Computed values

Calculations on FeCo2Pd (P4mm, No. 99) with r²SCAN (remark: another spin order may be lower) yield a net moment m per formula unit of 7.26 μB.
With r2SCAN+rVV10, we obtain for Sc2Te3 (Fddd) a total magnetic moment of 0.00 μB per formula unit.
Calculations on LaCu16Zn8Ge7S31Br (Cm, No. 8) with B3LYP yield a net moment m per formula unit of 0.00 μB.
With PBE, we obtain for CdMnO2 (C2/m, No. 12) a magnetic moment of 0.00 μB per formula unit.
With r²SCAN, we obtain for Mn3Rh (Immm, No. 71) a net magnetic moment of 0.00 μB/formula unit.
With PBEsol, we obtain for Pb2FeTaO6 (P4/mmm, No. 123) (remark: not the ground state) a magnetic moment of 3.79 μB per formula unit.
With r2SCAN+U, we obtain for BaLaMnF7 (I4mm, No. 107) a net magnetic moment of 0.00 μB/formula unit.
Calculations on CsEuBrCl2 (P4/mbm, No. 127) with r2SCAN+rVV10 yield a total spin moment of 7.0 μB/formula unit.
With r2SCAN+rVV10, we obtain for NiGa2Se4 (I4/m, No. 87) a magnetic moment of 0.00 μB/formula unit.
Calculations on Ge2SiAs2 (C2/m, No. 12) with r2SCAN0 yield a magnetic moment per formula unit of 0.00 μB.
With LDA, we obtain for TiNbN2 (P-6m2, No. 187) a total spin moment per formula unit of 0.00 μB.
With r²SCAN, we obtain for In8C (P21/c, No. 14) a net moment per formula unit of 0.00 μB.
Calculations on LiMg2Ni2Sb2 (I-42d, No. 122) with r²SCAN yield a total spin moment per formula unit of 0.00 μB.
Calculations on Sb2O3 (P321, No. 150) with r2SCAN+rVV10 yield a magnetic moment per formula unit of 0.00 μB.
With r²SCAN, we obtain for Li2TiAg2 (P4/nmm, No. 129) a net magnetic moment of 0.00 μB/formula unit.
Calculations on Zr4O (Pm-3m, No. 221) with r²SCAN yield a total spin moment per formula unit of 0.00 μB.